DFT results

[PET-OMat-S+D3(BJ) (machine-learned potential)] MgCl2 (Pmma, #51): cell volume = 134.9 Å³, number of formula units Z = 2
[r2SCANh] NaCa2YFe2Nb2O12 (Cc): cell volume (Z = 4) = 929.6 Å³, volume per atom = 11.62 Å³
[PW91] ZrCs2F6 (P-3m1, #164): cell volume = 176.6 Å³, number of formula units Z = 1
[DFT-r2SCAN] NaSn (R-3m): cell volume (hexagonal axes, 12 atoms) = 358.4 Å³, volume per atom = 29.87 Å³
[PBE+D3(BJ)] SnTiS3Se (P3m1, #156): cell volume (6 atoms) = 128.3 Å³
[DFT-r2SCAN] In3CuBi12O28 (C2, #5): cell volume (88 atoms) = 1269 Å³
[DFT-PBEsol] PbHfO3 (Pnma): cell volume = 274.8 Å³, number of atoms in the cell = 20, volume per atom = 13.74 Å³
[r2SCAN+rVV10] TeSeO4 (Cc): cell volume (24 atoms) = 362.6 Å³
[PW91] Ge7Si (Amm2): cell volume = 377.7 Å³, number of formula units Z = 2, volume per atom = 23.61 Å³
[DFT-PBEsol] diopside (CaMgSi2O6) (C2/c): cell volume (Z = 4) = 440.4 Å³, volume per atom = 11.01 Å³
[rev-vdW-DF2] PH3 (Ama2) (remark: doubtful): cell volume = 222.2 Å³, number of formula units Z = 4, volume per atom = 13.89 Å³
[PBE+D3(BJ)] ordered SnS0.6Se1.4 (Cm, #8): cell volume (30 atoms) = 741.3 Å³